[DFT (r2SCAN)] Ba₂LaGaO₅ (No. 14): net moment = 0.00 μB/formula unit
[hybrid DFT (HSE06)] CoRuAg3Cu3 (P2/m) (remark: another spin order may be lower): net moment = 3.45 μB/formula unit
[PBEsol+SOC] W₂MnTe₄Se₂ (No. 156) (remark: not the ground state): net moment = 2.53 μB/formula unit
[DFT (r2SCAN)] MgGa₂SnN₄ (No. 7): net moment = 0.00 μB/formula unit
[DFT (PBE)] CeRuPO (No. 129): net moment = 1.02 μB/formula unit
[DFT (PBEsol)] CuSnF₆ (No. 148) (remark: another spin order may be lower): net moment = 1.00 μB/formula unit
[vdW-DF-cx] Sc₅Sn₃ (No. 193): net moment = 0.00 μB/formula unit
[DFT (PBEsol)] TaWBC (No. 63): net moment = 0.00 μB/formula unit
[rev-vdW-DF2] NSOF₇ (No. 1): net moment = 0.00 μB/formula unit
[DFT-LDA] A15 V₃Ga: net moment = 0.00 μB/formula unit
[r²SCAN+rVV10] AgBi(CO₃)₂ (No. 148): net moment = 0.00 μB/formula unit
[DFT (r2SCAN)] FeTe₈S₇O₃₂ (No. 1) (remark: the magnetic order is undecided): net moment = 4.00 μB/formula unit
[r²SCAN+D4] Cu₂Au₂SiSe₄ (No. 23): net moment = 0.00 μB/formula unit
[DFT (PBEsol)] HfZrMoTiO8 (P222) (remark: another spin order may be lower): net moment = 2.00 μB/formula unit
[DFT (r2SCAN)] Ca3Ni6RuB2 (R-3m): net moment = 0.00 μB/formula unit
[r²SCAN+rVV10] UO₃ (No. 2): net moment = 0.00 μB/formula unit